1. Cu₂ZnCl₄ (P-42m, No. 111): PET-OMat-S (machine-learned potential) bulk elastic modulus 27 GPa
2. BaSrSn (P-62m, No. 189): DFT-r2SCAN bulk elastic modulus 26 GPa
3. MgCu2Ga (P63/mmc): DFT-r2SCAN bulk elastic modulus 97 GPa
4. Sr₂PdZn₃Ga₄ (P-4m2, No. 115): DFT-r2SCAN bulk elastic modulus 63 GPa
5. DyAsS (Pnma, No. 62): DFT-r2SCAN bulk elastic modulus 91 GPa
6. ordered CrTe₀.₇₅Se₁.₂₅ (R3, No. 146): SevenNet-0 (machine-learned potential) bulk elastic modulus 66 GPa
7. Zr4VGa3 (I4/mcm): DFT-r2SCAN bulk elastic modulus 113 GPa
8. Ti2Pt9Cu (P4/mmm): DFT-r2SCAN bulk elastic modulus 251 GPa